Compound  Space group  Theory  Result
Fe2NbSe3  No. 11  r2SCAN + spin-orbit coupling  orbital moments (spins along b, Nb) -0.018 μB
CoPd4Au  No. 47  r2SCAN + spin-orbit coupling  orbital moments (spins along b, Co) 0.098 μB; orbital moments (spins along b, Au) 0.017 μB; orbital moments (spins along c, Co) 0.082 μB
CoPtGa2  P4/mmm  r2SCAN + spin-orbit coupling  orbital moments (spins along a, Co) 0.045 μB; orbital moments (spins along a, Pt) 0.011 μB
Ti2Mn3Si4  Cmce  r2SCAN + spin-orbit coupling  orbital moments (spins along a, Ti) -0.002 μB; orbital moments (spins along c, Ti) -0.001 μB
CaZnVF6  P-31c  r2SCAN + spin-orbit coupling  orbital moments (spins along c, V) -0.027 μB; orbital moments (spins along [1 −1 0], V) -0.025 μB
Co2RhPt9  No. 123  r2SCAN + spin-orbit coupling  orbital moments (spins along c, Rh) 0.004 μB; orbital moments (spins along a, Rh) 0.041 μB
V6AuAs  No. 200  r2SCAN + spin-orbit coupling  orbital moments (spins along [111], V) -0.011 μB; orbital moments (spins along [2 −1 −1], V) -0.015 μB
Co3Ni  No. 221  r2SCAN + spin-orbit coupling  orbital moments (spins along a, Co) 0.070 μB; orbital moments (spins along a, Ni) 0.034 μB
CuInCr4S8  F-43m  r2SCAN + spin-orbit coupling  orbital moments (spins along c, Cu) 0.002 μB; orbital moments (spins along a, Cu) 0.002 μB
Sc2HfCo3  P-3m1  r2SCAN + spin-orbit coupling  orbital moments (spins along a, Hf) -0.012 μB
ScZr2Fe  Immm  r2SCAN + spin-orbit coupling  orbital moments (spins along c, Sc) -0.003 μB; orbital moments (spins along b, Sc) -0.003 μB; orbital moments (spins along b, Fe) 0.020 μB
YCo3B2  No. 191  r2SCAN + spin-orbit coupling  orbital moments (spins along [120], Co) 0.024 μB
InCrTaO6  P42nm  r2SCAN + spin-orbit coupling  orbital moments (spins along c, Ta) -0.003 μB; orbital moments (spins along a, Cr) -0.039 μB; orbital moments (spins along a, Ta) -0.004 μB
RbFeTe2  No. 15  r2SCAN + spin-orbit coupling  orbital moments (spins along [201], Fe) 0.114 μB; orbital moments (spins along b, Fe) 0.115 μB
CrMn2InN  No. 123  r2SCAN + spin-orbit coupling  orbital moments (spins along c, N) -0.003 μB; orbital moments (spins along a, N) -0.001 μB
HfMnAs  No. 62  r2SCAN + spin-orbit coupling  orbital moments (spins along b, Hf) 0.001 μB